{"compound": "Ag3BiTe4", "space_group": "C2/m", "method": "GGA-PBEsol", "unit cell volume [Å³]": 421.8, "number of formula units Z": 2, "volume per atom [Å³]": 26.36}
{"compound": "Rb2WSe4", "space_group": "Pnma", "method": "HSE", "conventional cell volume (28 atoms) [Å³]": 996.0}
{"compound": "LuRhO3", "space_group": "Pnma", "method": "r²SCAN", "cell volume (Z = 4) [Å³]": 222.4}
{"compound": "La2InGa3Al4", "space_group": "Amm2", "method": "GGA-PBEsol", "cell volume [Å³]": 415.9, "number of formula units Z": 2}
{"compound": "Na3Co3Ge4O14", "space_group": "Cm", "method": "r²SCAN", "unit-cell volume (Z = 2) [Å³]": 545.8}
{"compound": "Cd3 Hg3 S2 Se4", "space_group": "P1", "method": "r²SCAN", "unit-cell volume [Å³]": 336.8, "number of formula units Z": 1}
{"compound": "Fr1 O2 Sc1", "space_group": "Pna21", "method": "r²SCAN", "unit-cell volume (Z = 4) [Å³]": 349.8, "volume per atom [Å³]": 21.86}
{"compound": "Bi1 O3 Si2", "space_group": "Cmcm", "method": "r²SCAN+rVV10", "conventional cell volume [Å³]": 438.8, "number of formula units Z": 4}
{"compound": "Mg1 O6 Zn5", "space_group": "P3m1", "method": "r²SCAN", "conventional cell volume [Å³]": 141.7, "number of atoms in the cell": 12}
{"compound": "C3 Ge1 Si4", "space_group": "P-43m", "method": "LDA", "cell volume V (Z = 1) [Å³]": 98.09, "volume per atom [Å³]": 12.26}
{"compound": "CsKNaI3", "space_group": "C2/m", "method": "MACE-MPA-0 (machine-learned potential)", "cell volume (Z = 4) [Å³]": 1110}
{"compound": "Ag1 B3 Ta2", "space_group": "Pmmn", "method": "r²SCAN+rVV10", "volume of the conventional unit cell (24 atoms) [Å³]": 266.4}